{"formula": "gamma-TiAl", "sg": "P4/mmm", "xc": "PBEsol", "unit cell volume (2 atoms) [Å³]": 31.50}
{"formula": "Sr2SSe", "sg": "R-3m", "xc": "AM05", "unit cell volume (hexagonal axes) [Å³]": 341.9, "number of formula units Z": 3, "volume per atom [Å³]": 28.49}
{"formula": "NbTa8", "sg": "I4/mmm", "xc": "BEEF-vdW", "unit cell volume [Å³]": 330.1, "number of formula units Z": 2}
{"formula": "Ag2PS3", "sg": "P-31m", "xc": "r2SCAN+D4", "unit cell volume [Å³]": 269.0, "number of atoms in the cell": 12}
{"formula": "ScMoN3", "sg": "Pmc2_1", "xc": "HSE06", "unit cell volume (Z = 2) [Å³]": 117.9}
{"formula": "Cu8Ag", "sg": "I4/mmm", "xc": "r2SCAN", "unit cell volume (Z = 2) [Å³]": 218.0, "volume per atom [Å³]": 12.11}
{"formula": "Au2HfAl", "sg": "P6_3/mmc", "xc": "r2SCAN", "unit cell volume [Å³]": 145.6, "number of formula units Z": 2, "volume per atom [Å³]": 18.20}
{"formula": "CaMg3Si4O12", "sg": "C2", "xc": "r2SCAN+rVV10", "unit cell volume (40 atoms) [Å³]": 427.6}